First-principles data

Calculations on conduction electrons in Bi2O7Te2 (C2/m, #12) with HSE06 with spin–orbit coupling yield an absolute Seebeck coefficient S(T = 300 K) at doping level N = 1e+18 cm⁻³ of -545 μV K⁻¹, an absolute Seebeck coefficient S(T = 300 K) at doping level N = 1e+19 cm⁻³ of -352 μV K⁻¹, an absolute Seebeck coefficient S(T = 300 K) at doping level N = 1e+20 cm⁻³ of -194 μV K⁻¹ and an absolute Seebeck coefficient S(T = 300 K) at doping level N = 1e+21 cm⁻³ of -91 μV K⁻¹.